Simulation summary

With PET-OMat-S (machine-learned potential), we obtain for Ta2NbC3 in No. 71 a cell volume (Z = 2) of 135.6 Å³ and a volume per atom of 11.30 Å³.

With DFT-r2SCAN, we obtain for Li7PaO6 in No. 146 a volume of the unit cell (hexagonal axes, 42 atoms) of 433.9 Å³.

With DFT-HSE06, we obtain for PdPtSn4 in No. 123 a unit cell volume (Z = 1) of 135.0 Å³.

Calculations on Co2Ge in No. 62 with DFT (LDA) (remark: doubtful) yield a volume of the unit cell of 130.0 Å³ and a number of atoms in the cell of 12.

With DFT-r2SCAN, we obtain for RaMgSbH in No. 156 a conventional cell volume (4 atoms) of 109.6 Å³.

With r2SCAN+U, we obtain for AgMnF3 in Cmcm a conventional cell volume (Z = 4) of 264.2 Å³ and a volume per atom of 13.21 Å³.

With PET-OMAD-S (machine-learned potential), we obtain for PbGe4 in No. 166 a unit-cell volume (hexagonal axes, 30 atoms) of 766.9 Å³.

With DFT-PBE, we obtain for RbF in No. 194 a cell volume (4 atoms) of 114.0 Å³ and a volume per atom of 28.51 Å³.

With r2SCAN+rVV10, we obtain for HgZn2 in No. 191 a volume of the unit cell of 53.82 Å³ and a number of formula units Z of 1.

Calculations on LaEuPo2 in P4/mmm with TM yield a unit cell volume (Z = 1) of 141.6 Å³.

Calculations on Na2CeNpS4 in No. 10 with DFT-r2SCAN yield a cell volume V (8 atoms) of 196.0 Å³.

With DFT-r2SCAN, we obtain for YSO in No. 8 a conventional cell volume (12 atoms) of 221.0 Å³.